* TbCuPb (space group P63mc, No. 186): DFT-r2SCAN resistivity × MFP, worst axis 134 ×10⁻¹⁶ Ω m²
* BaMg7Ag5 (space group Imm2, No. 44): DFT-r2SCAN resistivity × MFP, worst axis 17.5 ×10⁻¹⁶ Ω m²
* Nb2Ir2Au (space group P4/mbm): DFT-r2SCAN resistivity × MFP, worst axis 14.3 ×10⁻¹⁶ Ω m²
* Y3ZnIn2 (space group P-3m1, No. 164): DFT-r2SCAN resistivity × MFP, worst axis 26.0 ×10⁻¹⁶ Ω m²
* IrCu3Zn4 (space group Pmma): DFT-r2SCAN resistivity × MFP, worst axis 16.4 ×10⁻¹⁶ Ω m²
* Ca6GaAl (space group I4/mmm): DFT-r2SCAN resistivity × MFP, worst axis 19.9 ×10⁻¹⁶ Ω m²
* Zr2InSb2 (space group P4/mbm, No. 127): DFT-r2SCAN resistivity × MFP, worst axis 33.0 ×10⁻¹⁶ Ω m²
* V2Co3Ga2 (space group R-3m): DFT-r2SCAN resistivity × MFP, worst axis 22.6 ×10⁻¹⁶ Ω m², current spin polarisation P -18 %